Calculated properties

Crystal & Theory & Remark & Work of adhesion W$_{adh}$ for rigid separation [J/m²] & Interfacial spacing [angstrom] & Contact work function [eV] & Vacuum level (VL) shift due to the added sheet [eV] \\
\hline
monolayer PdSe2 on TiS2 & r2SCAN+rVV10 & - & 0.294 & 3.008 & 5.940 & -0.425 \\
1L-MoSi$_{2}$N$_{4}$ supported on TaN (110) & r2SCAN+rVV10 & - & 1.08 & 2.48 & 4.22 & -0.766 \\
1L-SnO supported on Al (111) & r2SCAN+rVV10 & - & 0.469 & 2.791 & 4.114 & -0.304 \\
1L-InSe supported on Sn (100) & r2SCAN+rVV10 & - & 0.316 & 3.399 & 4.187 & 0.150 \\
1L-PtS$_{2}$ supported on Bi (0001) & r2SCAN+rVV10 & - & 0.324 & 2.972 & 4.232 & 0.553 \\
monolayer MoSSe (S side down) on VSe2 & r2SCAN+rVV10 & - & 0.317 & 3.29 & 5.22 & -0.762 \\
1L-WSSe (S side down) supported on Pd (111) & r2SCAN+rVV10 & - & 1.27 & 2.27 & 5.29 & -1.08 \\
1L-arsenene supported on Pd (111) & r2SCAN+rVV10 & the sheet didn't stay whole & 2.02 & 2.16 & 5.36 & -0.610 \\
1L-MoSSe (Se side down) supported on Co (10$\bar{1}$0) & r2SCAN+rVV10 & - & 1.10 & 2.23 & 4.83 & 0.302 \\
1L-arsenene supported on TaN (110) & r2SCAN+rVV10 & the sheet didn't stay whole & 2.85 & 2.36 & 4.57 & 0.00235 \\
monolayer ZrNCl on Sn(100) & r2SCAN+rVV10 & - & 0.288 & 3.472 & 4.212 & 0.527 \\
1L-SnS$_{2}$ supported on VSe$_{2}$ & r2SCAN+rVV10 & - & 0.243 & 3.41 & 5.23 & 0.0588 \\
1L-MoSi$_{2}$N$_{4}$ supported on Al (111) & r2SCAN+rVV10 & - & 0.322 & 3.51 & 4.13 & -0.423 \\
1L-InSe supported on TiN (100) & r2SCAN+rVV10 & - & 0.553 & 3.034 & 2.859 & 1.167 \\
1L-SnO supported on HfN (100) & r2SCAN+rVV10 & - & 1.095 & 2.969 & 2.254 & 1.296 \\
1L-ZrS$_{2}$ supported on In (101) & r2SCAN+rVV10 & - & 0.575 & 2.88 & 3.90 & 1.33 \\
monolayer PtSe2 on Ti2CCl2 & r2SCAN+rVV10 & - & 0.241 & 3.44 & 4.64 & 0.126 \\